{"compound": "Sr3SnN", "space_group": "P-1", "method": "r²SCAN+rVV10", "average volume per atom [Å^3/atom]": 29.7}
{"compound": "(10-1)-oriented Ba2ZnSbP surface", "space_group": "P21/m", "system": "Sb-terminated, with Ba beneath", "method": "r²SCAN+rVV10", "surface relaxation Δz of the outer Sb atoms (relative to the slab center, outward positive) [Å]": -0.37}
{"compound": "GaAl3N4", "space_group": "Cm", "system": "Ho(Ga)", "method": "r²SCAN with HSE06 band edges", "zero-phonon energy for electron capture at a centre of charge +1 [eV]": 4.53, "lattice reorganization energy λ (e⁻ capture, initial q = +1) [eV]": 0.55, "average phonon energy ⟨ħω⟩ for electron trapping at a defect of charge +1 [meV]": 65, "lower limit on the Huang–Rhys factor for electron capture by a center of charge +1": 8.5, "classical electron capture barrier for charge state +1 [eV]": 7.12, "luminescence band maximum for radiative capture of an electron by the defect with charge +1 [eV]": 3.97}
{"compound": "V4GeC2", "space_group": "Cmcm", "method": "r2SCAN meta-GGA", "free-carrier plasma energy without interband screening [eV]": 2.78, "unscreened plasma energy (minimum over polarisation directions) [eV]": 2.52, "energy of the lowest plasmon mode [eV]": 22.34, "Q_LSP (−ε′/ε″) at 633 nm": 0.07, "α_s (opaque sample) [%]": 43, "VLT (10 nm film) [%]": 24}